Simulation summary

compound  space group  system  method  logarithmic mean energy of the phonons that couple in r2SCAN, with any correction for spin-orbit coupling [meV]  London penetration depth without defects in r2SCAN, with any correction for spin-orbit coupling [nm]  coherence length without defects in r2SCAN, with any correction for spin-orbit coupling [nm]  spread of the superconducting gap over the Fermi surface in r2SCAN, with any correction for spin-orbit coupling [%]  product of λ and the phonons' mean square energy in r2SCAN, with any correction for spin-orbit coupling [meV²]
Mo7Tc  Im-3m  spin-orbit: if heavy  r²SCAN  21.4  39  41  46  414